At the r2SCAN+U level, Mn3Li2GeO8 (space group C2/m) shows an effective mass of holes normal to the (100) plane of 1.6 m₀, an effective mass of holes in the b direction of 2.7 m₀ and a m*h,∥c of 4.5 m₀.

According to r2SCAN+rVV10, Cu(NH3)2CO3 (space group P21/c) has an effective mass of holes in the b direction of 7.0 m₀.

According to r2SCAN+rVV10, CePuH2Cl4 (space group P-6m2) has an in-plane (ab) hole effective mass of 28 m₀.

At the r2SCAN+rVV10 level, Np3Na2RbS8 (space group Cm) shows an effective mass of holes at 16° to the a-axis of 3.1 m₀, an effective mass of holes in the b direction of 9.8 m₀ and a mh at 16° to the (001) plane normal of 15 m₀.